Computed values

1. ScAl4CON3 in R3m: r2SCAN crystal density 3.38 g/cm3, cohesive energy per atom 5.88 eV atom⁻¹, N(E_F) 0.167 per eV per atom
2. nordenskiöldine (B2CaO6Sn): r2SCAN+rVV10 crystal density 4.21 g/cm3, decomposition energy ΔE_d (compound minus competing phases) -15 meV atom⁻¹, cohesive energy per atom 6.22 eV atom⁻¹ [expt.: density = 4.2 g/cm³ (nordenskiöldine)]
3. CaNi5 in P6/mmm: r2SCAN crystal density 6.90 g/cm3, decomposition energy ΔE_d (compound minus competing phases) 1 meV atom⁻¹, cohesive energy per atom 4.30 eV atom⁻¹, N(E_F) 0.87 per eV per atom [expt.: density = 6.61 g/cm³ (CaCu5 type, calculated from lattice parameters)]
4. Br8GaNb in Cmcm, #63, spin-unpolarized: r2SCAN+rVV10 crystal density 4.21 g/cm3, cohesive energy per atom 3.14 eV atom⁻¹